According to r2SCAN+rVV10, Ga4GeSb2Te in I-42m has a conduction-band density-of-states effective mass of 0.21 m0, a CB effective density of states at room temperature of 2.3e+18 cm⁻³, an energy separation between the two lowest conduction bands of 0.45 eV, a hole effective mass of 0.29 m0, a hole density-of-states effective mass of 0.76 m0 and a NV (300 K) of 1.7e+19 cm⁻³.
According to r2SCAN+rVV10, K2AuTaS4 in Fddd, No. 70 has a conduction-band density-of-states effective mass of 1.4 m0, a CB effective density of states at room temperature of 4.2e+19 cm⁻³, an energy separation between the two lowest conduction bands of 0.01 eV, a hole effective mass of 1.4 m0, a hole density-of-states effective mass of 2.3 m0 and a NV (300 K) of 8.6e+19 cm⁻³.
At the DFT-r2SCAN level, BaRhTeO6 in P312, No. 149 shows a conduction-band density-of-states effective mass of 27 m0, a CB effective density of states at room temperature of 3.5e+21 cm⁻³, an energy of the next same-spin conduction band above the lowest conduction band of 0.00 eV, a hole effective mass of 27 m0, a hole density-of-states effective mass of 14 m0 and a NV (300 K) of 1.3e+21 cm⁻³.
At the r2SCAN+rVV10 level, Ba2YScTe5 in Cmc21, No. 36 shows a conduction-band density-of-states effective mass of 0.52 m0, a CB effective density of states at room temperature of 9.5e+18 cm⁻³, an energy separation between the two lowest conduction bands of 0.44 eV, a hole effective mass of 0.45 m0, a hole density-of-states effective mass of 0.53 m0 and a NV (300 K) of 9.7e+18 cm⁻³.
According to r2SCAN+rVV10, Cs3InS3 in C2/m, No. 12 has a conduction-band density-of-states effective mass of 0.36 m0, a CB effective density of states at room temperature of 5.5e+18 cm⁻³, an energy separation between the two lowest conduction bands of 0.90 eV, a hole effective mass of 7.9 m0, a hole density-of-states effective mass of 7.4 m0 and a NV (300 K) of 5e+20 cm⁻³.
According to DFT-r2SCAN, K2Li2PbO4 in C2/m, No. 12 has a conduction-band density-of-states effective mass of 0.50 m0, a CB effective density of states at room temperature of 8.9e+18 cm⁻³, an energy separation between the two lowest conduction bands of 3.88 eV, a hole effective mass of 4.3 m0, a hole density-of-states effective mass of 8.6 m0 and a NV (300 K) of 6.4e+20 cm⁻³.
According to DFT-r2SCAN, stannite Cu2FeSnS4 has a conduction-band density-of-states effective mass of 1.9 m0, a CB effective density of states at room temperature of 6.5e+19 cm⁻³, an energy of the next same-spin conduction band above the lowest conduction band of 0.13 eV, a hole effective mass of 1.5 m0, a hole density-of-states effective mass of 3.6 m0 and a NV (300 K) of 1.7e+20 cm⁻³.
At the DFT-r2SCAN level, Ba3Pa2As2O5 in I4/mmm shows a conduction-band density-of-states effective mass of 13 m0, a CB effective density of states at room temperature of 1.2e+21 cm⁻³, an energy separation between the two lowest conduction bands of 0.00 eV, a hole effective mass of 0.58 m0, a hole density-of-states effective mass of 1.7 m0 and a NV (300 K) of 5.6e+19 cm⁻³.
According to r2SCAN+U, Sr4Bi4Mn2Nb4O23 in C2/m, No. 12 has a conduction-band density-of-states effective mass of 1.4 m0, a CB effective density of states at room temperature of 4e+19 cm⁻³, an energy of the next same-spin conduction band above the lowest conduction band of 0.00 eV, a hole effective mass of 2.7 m0, a hole density-of-states effective mass of 4.6 m0 and a NV (300 K) of 2.5e+20 cm⁻³.
At the DFT-r2SCAN level, Bi(SO4)F in C2/m, No. 12 shows a conduction-band density-of-states effective mass of 1.3 m0, a CB effective density of states at room temperature of 3.8e+19 cm⁻³, an energy separation between the two lowest conduction bands of 0.48 eV, a hole effective mass of 1.9 m0, a hole density-of-states effective mass of 5.4 m0 and a NV (300 K) of 3.2e+20 cm⁻³.
At the DFT-r2SCAN level, K2Ca2Ge2O7 in P-31m, No. 162 shows a conduction-band density-of-states effective mass of 0.45 m0, a CB effective density of states at room temperature of 7.6e+18 cm⁻³, an energy separation between the two lowest conduction bands of 2.26 eV, a hole effective mass of 3.9 m0, a hole density-of-states effective mass of 13 m0 and a NV (300 K) of 1.2e+21 cm⁻³.
According to r2SCAN+rVV10, C4H14MoN2S4 in P-1, No. 2 has a conduction-band density-of-states effective mass of 8.6 m0, a CB effective density of states at room temperature of 6.4e+20 cm⁻³, an energy separation between the two lowest conduction bands of 0.00 eV, a hole effective mass of 6.0 m0, a hole density-of-states effective mass of 5.6 m0 and a NV (300 K) of 3.3e+20 cm⁻³.
According to r2SCAN+rVV10, Y2TeS2 in Immm, No. 71 has a conduction-band density-of-states effective mass of 0.74 m0, a CB effective density of states at room temperature of 1.6e+19 cm⁻³, an energy separation between the two lowest conduction bands of 0.45 eV, a hole effective mass of 0.79 m0, a hole density-of-states effective mass of 1.1 m0 and a NV (300 K) of 2.7e+19 cm⁻³.
At the r2SCAN+U level, PaGeMoO6 in P-31c shows a conduction-band density-of-states effective mass of 24 m0, a CB effective density of states at room temperature of 2.9e+21 cm⁻³, an energy of the next same-spin conduction band above the lowest conduction band of 0.00 eV, a hole effective mass of 5.7 m0, a hole density-of-states effective mass of 4.8 m0 and a NV (300 K) of 2.7e+20 cm⁻³.
At the r2SCAN+rVV10 level, Na2SrNpCl8 in P2/m, No. 10 shows a conduction-band density-of-states effective mass of 13 m0, a CB effective density of states at room temperature of 1.2e+21 cm⁻³, an energy of the next same-spin conduction band above the lowest conduction band of 0.00 eV, an energy distance to the bottom of the conduction band of opposite spin of 0.52 eV, a hole effective mass of 7.6 m0 and a hole density-of-states effective mass of 11 m0.
At the DFT-r2SCAN level, LiInNb3Cl9 in P-1 shows a conduction-band density-of-states effective mass of 12 m0, a CB effective density of states at room temperature of 1.1e+21 cm⁻³, an energy separation between the two lowest conduction bands of 0.00 eV, a hole effective mass of 2.0 m0, a hole density-of-states effective mass of 1.8 m0 and a NV (300 K) of 5.9e+19 cm⁻³.
According to DFT-r2SCAN, LiBeH3 in P-1 has a conduction-band density-of-states effective mass of 2.1 m0, a CB effective density of states at room temperature of 7.6e+19 cm⁻³, an energy separation between the two lowest conduction bands of 0.31 eV, a hole effective mass of 1.8 m0, a hole density-of-states effective mass of 5.3 m0 and a NV (300 K) of 3.1e+20 cm⁻³.
According to r2SCAN+U, LiCoRuF6 in P-31c, No. 163 has a conduction-band density-of-states effective mass of 8.8 m0, a CB effective density of states at room temperature of 6.5e+20 cm⁻³, an energy of the next same-spin conduction band above the lowest conduction band of 0.00 eV, an energy distance to the bottom of the conduction band of opposite spin of 1.29 eV, a hole effective mass of 20 m0 and a hole density-of-states effective mass of 20 m0.
According to r2SCAN+U+rVV10, Fr2NaCrCl6 in Fm-3m, No. 225 has a conduction-band density-of-states effective mass of 2.1 m0, a CB effective density of states at room temperature of 7.5e+19 cm⁻³, an energy of the next same-spin conduction band above the lowest conduction band of 0.16 eV, a hole effective mass of 5.5 m0, a hole density-of-states effective mass of 12 m0 and a NV (300 K) of 1.1e+21 cm⁻³.
At the r2SCAN+rVV10 level, NaPb2PuBr8 in P-1, No. 2 shows a conduction-band density-of-states effective mass of 9.1 m0, a CB effective density of states at room temperature of 6.9e+20 cm⁻³, an energy of the next same-spin conduction band above the lowest conduction band of 0.01 eV, an energy distance to the bottom of the conduction band of opposite spin of 1.56 eV, a hole density-of-states effective mass of 20 m0 and a NV (300 K) of 2.2e+21 cm⁻³.
According to r2SCAN+rVV10, Ba3WP4 in Pbca, No. 61 has a conduction-band density-of-states effective mass of 2.6 m0, a CB effective density of states at room temperature of 1e+20 cm⁻³, an energy separation between the two lowest conduction bands of 0.00 eV, a hole effective mass of 1.9 m0, a hole density-of-states effective mass of 1.9 m0 and a NV (300 K) of 6.6e+19 cm⁻³.
According to r2SCAN+rVV10, YOI in P4/nmm, No. 129 has a conduction-band density-of-states effective mass of 5.9 m0, a CB effective density of states at room temperature of 3.6e+20 cm⁻³, an energy separation between the two lowest conduction bands of 0.00 eV, a hole effective mass of 0.70 m0, a hole density-of-states effective mass of 3.7 m0 and a NV (300 K) of 1.8e+20 cm⁻³.
According to r2SCAN+rVV10, K2VSe3 in P-1 has a conduction-band density-of-states effective mass of 4.8 m0, a CB effective density of states at room temperature of 2.7e+20 cm⁻³, an energy of the next same-spin conduction band above the lowest conduction band of 0.02 eV, a hole effective mass of 8.6 m0, a hole density-of-states effective mass of 8.8 m0 and a NV (300 K) of 6.6e+20 cm⁻³.
At the r2SCAN+U level, V4O7F5 in P1 shows a conduction-band density-of-states effective mass of 3.5 m0, a CB effective density of states at room temperature of 1.6e+20 cm⁻³, an energy of the next same-spin conduction band above the lowest conduction band of 0.01 eV, a hole effective mass of 7.2 m0, a hole density-of-states effective mass of 13 m0 and a NV (300 K) of 1.1e+21 cm⁻³.